compound & symmetry & theory & remark & energy of mixing from CrIr3 and CrRu3 in the Pm-3m structure [meV/atom] \\
\hline
Cr2 Ir3 Ru3 & #69 & r2SCAN & doubtful: the cell and its end members may not have kept one structure & -66.22 \\